Calculated properties

tetragonal V3WFe2 in P4/mmm was studied in r2SCAN, where its real part of the dielectric constant at a wavelength of 633 nm equals 2.3 and its imaginary part of the dielectric constant at a wavelength of 633 nm equals 27. Within r2SCAN, cubic NbCo4Ni in F-43m is found to have an absorption cross section per unit volume of a small sphere in water from 400 to 700 nm of 11 μm²/μm³ and an absorption cross section per unit volume of a small sphere in water from 700 to 1350 nm of 3.7 μm²/μm³.